crystal  space group  functional  result
Cr2CoNi  Pmmm  r²SCAN  log moment slope with log volume 2.09; hydrostatic bulk modulus 116 GPa
Sc3CoRu2Sn3  P-62m  r²SCAN  log moment slope with log volume 1.92; hydrostatic bulk modulus 126 GPa
Ba2MoF7  P1  r2SCAN+U  log moment slope with log volume 0.02; hydrostatic bulk modulus 53.9 GPa
Ta$_{6}$Mo$_{5}$Fe  #71  r²SCAN  log moment slope with log volume 5.77; hydrostatic bulk modulus 227 GPa
Sc6RuSb2  P-62m  r²SCAN  log moment slope with log volume 1.21; hydrostatic bulk modulus 80.8 GPa
AgMnCr$_{4}$S$_{8}$  #216  r²SCAN  log moment slope with log volume 0.43; hydrostatic bulk modulus 89.2 GPa
Ti2FeIr2CuGa2  P-4m2  r²SCAN  log moment slope with log volume 2.36; hydrostatic bulk modulus 191 GPa
VCo$_{2}$Zn  #225  r²SCAN  log moment slope with log volume 1.74; hydrostatic bulk modulus 186 GPa
Ta$_{4}$Cr$_{3}$  #191  r²SCAN  log moment slope with log volume 17.1; hydrostatic bulk modulus 179 GPa
MgNiTi(PO$_{4}$)$_{3}$  #161  r2SCAN+U  log moment slope with log volume 1.97; hydrostatic bulk modulus 126 GPa
VFe5Al4  P4/mmm  r²SCAN  log moment slope with log volume 0.90; hydrostatic bulk modulus 158 GPa
Mn$_{2}$Ga$_{3}$  #164  r²SCAN  log moment slope with log volume 0.72; hydrostatic bulk modulus 80.3 GPa
ScCo$_{2}$NiB  #123  r²SCAN  log moment slope with log volume 3.22; hydrostatic bulk modulus 150 GPa
MgMn$_{6}$Sn$_{6}$  #191  r²SCAN  log moment slope with log volume 0.82; hydrostatic bulk modulus 61.6 GPa
ScZrCoNi  F-43m  r²SCAN  log moment slope with log volume 1.77; hydrostatic bulk modulus 121 GPa
TiPt3Al2  Pmmm  r²SCAN  log moment slope with log volume 6.18; hydrostatic bulk modulus 202 GPa
Sr2YAgCu2O7  Ima2  r²SCAN  log moment slope with log volume 1.51; hydrostatic bulk modulus 127 GPa
Fe$_{3}$Co  #74  r²SCAN  log moment slope with log volume 0.45
Ba$_{2}$LaRh$_{4}$Sb$_{3}$  #115  r²SCAN  log moment slope with log volume 3.02; hydrostatic bulk modulus 87.0 GPa
V$_{3}$Ga$_{4}$  #129  r²SCAN  log moment slope with log volume 2.24; hydrostatic bulk modulus 114 GPa
Sc3AsTe  P21/m  r²SCAN  log moment slope with log volume 1.24; hydrostatic bulk modulus 74.4 GPa
CeAgSb$_{2}$  #129  r2SCAN+rVV10  log moment slope with log volume 1.02; hydrostatic bulk modulus 65.1 GPa
Fe$_{7}$Zn  #139  r²SCAN  log moment slope with log volume 0.57
Ba$_{7}$BiSe$_{5}$  #63  r2SCAN+rVV10  log moment slope with log volume 0.02; hydrostatic bulk modulus 33.5 GPa